* Co2GeP (space group P21/c), (110) surface, no spin: r2SCAN surface energy γ 1.84 J/m^2
* HfKS2F (space group P21/m, #11), Cl dopant on a S site (Cl_S), site 2e at 0.66 0.25 0.37, in the growth that favours it most: r²SCAN with HSE06 band edges E_f(q = +1, EF = E_VBM) -1.87 eV, E_f(q = 0, EF = E_VBM) 0.80 eV
* KBaAs (potassium barium arsenide) (space group P-62m, #189): PBEsol enthalpy of formation -0.73 eV per atom
* BaAl4O7 (barium aluminum oxide) (space group Pmn21, #31), H interstitial defect (H_i): r²SCAN with HSE06 band edges (remark: further charges may be stable) (−/+) charge transition level above the VBM 4.42 eV, (−/+) charge transition level below the CBM 1.64 eV